Computed values

According to PBEsol, cubic BaSnHf$_{2}$O$_{6}$ [#225] has a cell volume V (40 atoms) of 565.4 Å³. At the r2SCAN level, triclinic Ba$_{2}$PbAmO$_{6}$ [#2] shows a unit cell volume of 162.4 Å³ and a number of formula units Z of 1. According to MS0, orthorhombic TiNbSb [#62] has a volume of the conventional unit cell (Z = 4) of 227.9 Å³. At the LDA level, In4GaP4Sb [Imm2] shows a unit cell volume (20 atoms) of 505.5 Å³ and a volume per atom of 25.27 Å³. According to PET-OMat-S (machine-learned potential), cubic PdAl$_{2}$ [#225] has a unit cell volume of 209.8 Å³ and a number of atoms in the cell of 12. At the Stillinger-Weber (force field) level, trigonal Hg$_{3}$S$_{2}$Te [#156] shows a unit cell volume of 165.5 Å³ and a number of formula units Z of 1. At the r2SCAN level, Mn2Cu4InSn [R-3m] shows a unit-cell volume (hexagonal axes) of 354.2 Å³, a number of atoms in the cell of 24 and a volume per atom of 14.76 Å³. At the r2SCAN level, monoclinic NaCaBe$_{2}$(BO$_{3}$)$_{2}$F [#9] shows a volume of the conventional unit cell of 524.2 Å³, a number of atoms in the cell of 52 and a volume per atom of 10.08 Å³. At the LDA+U level, orthorhombic ZnCd$_{3}$S$_{2}$Te$_{2}$ [#42] shows a volume of the conventional unit cell (32 atoms) of 848.5 Å³ and a volume per atom of 26.52 Å³. At the r2SCAN+U level, MgCr2SiO6 [P-1] shows a unit-cell volume (Z = 2) of 199.2 Å³. At the r2SCAN level, PdInGa4 [I4/mcm] shows a cell volume V (Z = 4) of 445.2 Å³ and a volume per atom of 18.55 Å³. According to r2SCAN, tetragonal Cu$_{2}$CaGeSe$_{4}$ [#121] has a unit cell volume (16 atoms) of 383.5 Å³. According to PBEsol, AlSbO4 [C2/m] has a unit cell volume of 285.7 Å³, a number of formula units Z of 4 and a volume per atom of 11.90 Å³. At the PBEsol level, tetragonal Y$_{2}$Co$_{2}$O$_{3}$S$_{3}$ [#115] shows a conventional cell volume of 145.5 Å³, a number of formula units Z of 1 and a volume per atom of 14.55 Å³. According to SevenNet-l3i5 (machine-learned potential), orthorhombic MgCoO$_{2}$ [#47] has a volume of the unit cell (Z = 1) of 39.02 Å³. According to optB88-vdW, monoclinic TaPtS$_{4}$ [#10] has a unit-cell volume (6 atoms) of 121.6 Å³ and a volume per atom of 20.26 Å³. According to PBEsol, tetragonal Co$_{4}$AgAl$_{5}$ [#123] has a volume of the unit cell (Z = 1) of 121.9 Å³ and a volume per atom of 12.19 Å³. According to r2SCAN+U, NaFe2Rh3O8 [P4332] has a unit cell volume of 617.1 Å³ and a number of atoms in the cell of 56. According to r2SCAN, orthorhombic Si$_{2}$AsH$_{4}$ [#70] has a unit cell volume of 6946 Å³, a number of atoms in the cell of 224 and a volume per atom of 31.01 Å³. According to r2SCAN+rVV10, monoclinic LuZnScTe$_{4}$ [#12] has a unit cell volume of 852.3 Å³ and a number of atoms in the cell of 28. According to mBEEF, RbAgCdTe2 [I-4m2] has a unit-cell volume of 333.3 Å³ and a number of atoms in the cell of 10. According to r2SCAN, orthorhombic TiMoGe [#62] has a unit cell volume of 189.2 Å³, a number of formula units Z of 4 and a volume per atom of 15.77 Å³. At the PET-OMAD-S (machine-learned potential) level, tetragonal YCuOTe [#129] shows a cell volume V of 145.0 Å³ and a number of atoms in the cell of 8. At the r2SCAN level, BaPbFeNbO6 [F-43m] shows a cell volume (40 atoms) of 522.9 Å³ and a volume per atom of 13.07 Å³.